At the DFT (r2SCAN) level, RhLa₂Ca₂ [#123] shows a ρλ product along the least favorable axis of 25.7 ×10⁻¹⁶ Ω m².

At the r2SCAN+U level, melilite-type MgEu₂Si₂O₇ shows an average spin moment per Eu atom including induced moments of 6.99 μB.

According to DFT (r2SCAN), ThPS [#129] has an elastic stiffness C11 of 169 GPa, an elastic stiffness C12 of 61.2 GPa, an elastic stiffness C13 of 74.2 GPa, an elastic stiffness C33 of 177 GPa, an elastic stiffness C44 of 53.9 GPa and an elastic stiffness C66 of 46.6 GPa.

At the r2SCAN+U shifted to the HSE06 gap level, Sr2YWO6 [C2/m] shows a principal refractive index at 589 nm (11° from a) of 2.15, a refractive index n at 17° from [010] (λ = 589 nm) of 2.20 and a 589 nm refractive index for polarization 31° off the c-axis of 2.22.

At the DFT (r2SCAN) level, Na7NbO6 [P213] shows a magnetization M of 0.00 μB per atom.

According to DFT (r2SCAN), Ag₄PdNi [#47] (remark: without LO-TO splitting) has a highest-frequency Γ mode without LO–TO splitting of 193 cm^-1.

According to DFT (r2SCAN), TiLi₂N₂ [#142] has a volume of 10.8 A^3/atom.

At the DFT (r2SCAN) level, Ti₃O₃N₂ [#8] shows a u_rms(N) along a at 298 K of 0.073 Å, a r.m.s. amplitude of vibration of nitrogen parallel to the b axis at 298 K of 0.059 Å and an rms displacement of N along c at 298 K of 0.064 Å.

At the hybrid DFT (HSE06) level, In₄BiSb₃O₁₆ [#2] shows a calculated band-gap energy of 2.09 eV.

At the DFT (r2SCAN) level, parakeldyshite (ZrNa₂Si₂O₇) shows a distance to the convex hull of 0.0 meV per atom, an atomisation energy per atom of 6.09 eV/atom and a density ρ of 3.40 g/cm^3. In experiments on ZrNa2Si2O7 (P-1), the density is 3.39 g/cm³ (parakeldyshite, measured specific gravity).

At the DFT (r2SCAN) level, ZnIrBa₂ [#38] shows a formation energy per atom of -0.25 eV/atom.

At the DFT (r2SCAN) level, Zr6Ir7Al16 [Fm-3m] shows an electronic DOS at the Fermi energy of 0.32 per eV per atom.